First-principles data

We ran r2SCAN on Hf6PtSn2 (P-62m) and found that its cell volume per atom is 21.3 Å³/atom.

When PdCuSb2 (P-3m1) is calculated with r2SCAN, the CIELAB lightness L* is 90, the a* is -1, the b* value is 6 and the CIELAB chroma C* is 6.

When YFe3 (P63/mmc) is calculated with r2SCAN, the rms atomic displacement of yttrium per Cartesian direction at 0 K is 0.038 Å and the rms atomic displacement of iron per Cartesian direction at 0 K is 0.044 Å.

We ran r2SCAN on BaSbO2Cl (Cmcm) and found that its average vibrational frequency of the barium atoms is 98 1/cm, its average vibrational frequency of the antimony atoms is 169 1/cm, its average vibrational frequency of the oxygen atoms is 394 1/cm and its average vibrational frequency of the chlorine atoms is 130 1/cm.

We ran r2SCAN on Cu7Ag (P4/mmm) and found that its CIELAB lightness L* is 86, its a* is 1, its b* value is 7 and its CIELAB chroma C* is 7.

We ran r2SCAN on In2Ga3N5 (R3m) (uniaxial [11-20] strain of +1%, laterally clamped) and found that its nearest-neighbor distance averaged over all atoms is 1.999 Å, its shortest bond length from In to its first coordination sphere is 2.104 Å and its largest In–ligand distance in the first coordination shell is 2.180 Å.

We ran MACE-MPA-0 (machine-learned potential) on Fe (Fm-3m) (+3.6% shear, axes [001] and [110]) and found that its energy relative to the unstrained structure is 4.994 meV per atom and its τ is 4.310 GPa.

We ran r²SCAN+rVV10 on Cs2NpSnTe4 (P2/m) and found that its tin 5s band centre (filled states only, valence band top at zero) is -5.54 eV, its number of 5p electrons per tin atom in filled states is 1.9, its number of 5s electrons per tellurium atom in filled states is 1.7, its tellurium 5s band centre (filled states only, valence band top at zero) is -10.56 eV, its number of 5p electrons per tellurium atom in filled states is 4.6 and its tellurium 5p band centre (filled states only, valence band top at zero) is -1.95 eV.

We ran r2SCAN on Rh2AuZn3 (P4/mmm) and found that its modulus of rigidity is 62.0 GPa, its tensile modulus is 166 GPa, its ν is 0.34, its theoretical density is 11.8 g/cc, its K is 171 GPa and its universal anisotropy index (5G_V/G_R + K_V/K_R − 6) is 1.1.

We ran PBEsol on Ga3Al4As7 (R3m) (remark: doubtful) and found that its ε_s is 13.2.

We ran r²SCAN+rVV10 with HSE06 band edges on SnSe on GaSe and found that its ΔE_c (SnSe relative to GaSe) is 0.188 eV.

We ran r²SCAN + SOC on FeNi9Ga2 (P4/mmm) and found that its net spin magnetization is 0.65 T.

When SrB2O4 (Pbcn) is calculated with r²SCAN shifted to the HSE06 gap, the photon energy at which the direct absorption coefficient reaches 1 μm⁻¹ is 7.10 eV, the computed onset energy in excess of the band gap E_g is 0.27 eV, the photon energy at which the direct absorption coefficient reaches 10 μm⁻¹ is 8.45 eV, the linear absorption coefficient (direct transitions, 589 nm) is 0.00 per μm and the ideal PCE at 0.5 μm absorber thickness (direct transitions only) is 0.0 %.

When C on N's site in Hf2ON2 (P1) (site 1a at 0.98 0.2 0.92) is calculated with r²SCAN with HSE06 band edges, the ε(1+/0) − E_v is 0.83 eV, the E_c − ε(1+/0) is 2.34 eV, the ε(0/1-) − E_v is 1.26 eV and the E_c − ε(0/1-) is 1.91 eV.

When LaAgP2Se6 (P-31c) is calculated with r²SCAN+rVV10 shifted to the HSE06 gap, the long-wavelength index of refraction is 2.60, the clamped-ion dielectric permittivity ε(∞) is 6.78, the refractive index n (λ = 589 nm) is 2.85, the double refraction at long wavelengths is 0.278, the birefringence at 589 nm is 0.356 and the photon energy at which the direct absorption coefficient reaches 1 μm⁻¹ is 2.50 eV.

We ran PBEsol on AlZn (I41/amd) and found that its computed bandgap is 0.00 eV.

When copper at the iridium position in V6IrNi (Pm-3) (substitution level 1/4) is calculated with HSE06, the substitutional energy is 3.05 eV.

When a thin (0001)-oriented layer of Ir4Co (t_film ≈ 11 Å, surface ∥ parent {111}_cubic, outermost Ir → Rh) is calculated with PBEsol+DMFT, the maximum dynamically screened moment of a d shell in the paramagnetic state is 0.683 Bohr magnetons, the largest instantaneous d-shell moment m_inst is 1.598 Bohr magnetons and the effective mass enhancement is 1.451.

We ran r2SCAN on the (0 1 0) Zn2SnGeN4 surface (Pmn21) (Zn2N2-terminated, with SnGeN beneath, from the bulk band edges) and found that its surface electron affinity is 4.53 eV.

We ran HSE06 on a learned potential's paths on Se migration by the interstitial mechanism in rock-salt CaSe (Fm-3m) (path: the easiest) and found that its activation barrier for hopping is 0.22 eV.

When the (100) surface of LiSrBO3 (P21/c) (ending in O over Li) is calculated with r2SCAN, the Δz of surface O (positive away from the slab center) is -0.24 Å.

We ran HSE06 on the (0 1 0) C6H6CuN5 surface (Pmmn) (terminated by 2 H (out of NH2), with C, H, C, N (out of NH2), CuC2N3, NH2, C, C, H, H, C, C and NH2 beneath, from the bulk band edges) and found that its surface electron affinity is -0.57 eV.

We ran r²SCAN shifted to the HSE06 gap on BaScIrO6 (P312) and found that its long-wavelength index of refraction is 2.74, its clamped-ion dielectric permittivity ε(∞) is 7.49, its refractive index n (λ = 589 nm) is 2.46, its double refraction at long wavelengths is 0.645, its birefringence at 589 nm is 1.269 and its photon energy at which the direct absorption coefficient reaches 1 μm⁻¹ is 1.37 eV.

We ran r²SCAN+rVV10 on Cs4CuAgAs2 (C2/m) (remark: without LO-TO splitting) and found that its highest phonon wavenumber at q = 0 (without LO–TO splitting) is 265 1/cm.